1. Hf₂Fe₂Si₂C (C2/m): r2SCAN meta-GGA shear modulus 117 GPa, E 285 GPa, Poisson ratio (ν) 0.21, crystallographic density Dx 9.62 g/cm3, K 165 GPa, universal elastic anisotropy index 0.33
2. SrHfAs2 (R-3m): r2SCAN meta-GGA shear modulus 50.7 GPa, E 124 GPa, Poisson ratio (ν) 0.22, crystallographic density Dx 7.01 g/cm3, K 74.3 GPa, universal elastic anisotropy index 0.70
3. FeVO₃ (Pna2₁): r2SCAN+U shear modulus 92 GPa, E 240 GPa
4. YPtAuZn (R3m): r2SCAN meta-GGA shear modulus 34.4 GPa, E 93.0 GPa, Poisson ratio (ν) 0.35, crystallographic density Dx 11.6 g/cm3, K 101 GPa, universal elastic anisotropy index 0.45
5. Rh₆Al₅Si (Immm): r2SCAN meta-GGA shear modulus 90.4 GPa, E 238 GPa, Poisson ratio (ν) 0.32, crystallographic density Dx 8.23 g/cm3, K 218 GPa, universal elastic anisotropy index 1.5
6. Ba3Mn2S6 (I4/mmm): r2SCAN+rVV10 shear modulus 23.8 GPa, E 62.5 GPa, Poisson ratio (ν) 0.31, crystallographic density Dx 4.29 g/cm3, K 54.7 GPa, universal elastic anisotropy index 0.19
7. Ba2Ga7Ge (P-4m2): r2SCAN meta-GGA shear modulus 35.3 GPa, E 87.0 GPa, Poisson ratio (ν) 0.23, crystallographic density Dx 6.16 g/cm3, K 54.4 GPa, universal elastic anisotropy index 0.70
8. CaPt3Ge (P4mm): r2SCAN meta-GGA shear modulus 53.1 GPa, E 141 GPa, Poisson ratio (ν) 0.33, crystallographic density Dx 12.5 g/cm3, K 136 GPa, universal elastic anisotropy index 0.18
9. SrPd2Ag (R-3m): r2SCAN meta-GGA shear modulus 33.3 GPa, E 88.9 GPa, Poisson ratio (ν) 0.34, crystallographic density Dx 8.38 g/cm3, K 90.1 GPa, universal elastic anisotropy index 0.39
10. SiP (P6₃/mmc): r2SCAN+rVV10 shear modulus 31 GPa, E 75 GPa
11. Mg₇Al₂₂O₄₀ (Cm): r2SCAN meta-GGA shear modulus 112 GPa, E 284 GPa, Poisson ratio (ν) 0.27, crystallographic density Dx 3.61 g/cm3, K 203 GPa, universal elastic anisotropy index 0.94
12. V₂WO₈ (Cm): r2SCAN meta-GGA shear modulus 49.3 GPa, E 126 GPa, Poisson ratio (ν) 0.28, crystallographic density Dx 4.81 g/cm3, K 63.5 GPa, universal elastic anisotropy index 2.6
13. Fe₈Sn₂B₃ (Pmmn): r2SCAN meta-GGA shear modulus 78.9 GPa, E 202 GPa, Poisson ratio (ν) 0.28, crystallographic density Dx 7.89 g/cm3, K 150 GPa, universal elastic anisotropy index 0.21
14. Ga₂Mo₃O₁₂ (R-3): r2SCAN+U shear modulus 20 GPa, E 48 GPa
15. In₇GaP₈ (F-43m): r2SCAN+rVV10 shear modulus 35.7 GPa, E 92.1 GPa, Poisson ratio (ν) 0.29, crystallographic density Dx 4.70 g/cm3, K 72.3 GPa, universal elastic anisotropy index 0.64
16. Ca3Hg2 (P4/mbm): r2SCAN meta-GGA shear modulus 11 GPa, E 30 GPa
17. Th₆Mn₂₃ (Fm-3m): r2SCAN meta-GGA shear modulus 52 GPa, E 125 GPa
18. CuPSe₄ (C2/c): r2SCAN+rVV10 shear modulus 7.2 GPa, E 18.9 GPa, Poisson ratio (ν) 0.32, crystallographic density Dx 4.21 g/cm3, K 12.2 GPa, universal elastic anisotropy index 14
19. RbPt₂Se₃ (R-3m): r2SCAN meta-GGA shear modulus 15 GPa, E 39 GPa
20. Sc₇CBr₁₂ (R3): r2SCAN+rVV10 shear modulus 23.8 GPa, E 57.5 GPa, Poisson ratio (ν) 0.21, crystallographic density Dx 4.35 g/cm3, K 32.7 GPa, universal elastic anisotropy index 0.02
21. Sr₈PdPtAu₂ (P2/m): r2SCAN meta-GGA shear modulus 11.4 GPa, E 29.5 GPa, Poisson ratio (ν) 0.30, crystallographic density Dx 4.83 g/cm3, K 24.0 GPa, universal elastic anisotropy index 0.32
22. Ag₅S (Cmmm): r2SCAN meta-GGA shear modulus 21.0 GPa, E 58.7 GPa, Poisson ratio (ν) 0.40, crystallographic density Dx 9.08 g/cm3, K 94.8 GPa, universal elastic anisotropy index 0.80
23. Y5Ru2Zn (I4/mcm): r2SCAN meta-GGA shear modulus 20.0 GPa, E 54.0 GPa, Poisson ratio (ν) 0.35, crystallographic density Dx 6.06 g/cm3, K 59.1 GPa, universal elastic anisotropy index 0.68
24. rock-salt SnAs (Fm-3m): r2SCAN meta-GGA shear modulus 42.8 GPa, E 107 GPa